FePtNi2 (P4/mmm) was studied in EAM (force field), where its V/N equals 11.6 Å3/atom. the calcium cobalt niobium oxide Ca2CoNbO6 (P21/c) was studied in r²SCAN+U, where its per-axis rms displacement of Ca atoms from equilibrium at 298 K equals 0.081 Å, its per-axis rms displacement of Co atoms from equilibrium at 298 K equals 0.049 Å, its per-axis rms displacement of Nb atoms from equilibrium at 298 K equals 0.053 Å and its per-axis rms displacement of O atoms from equilibrium at 298 K equals 0.074 Å.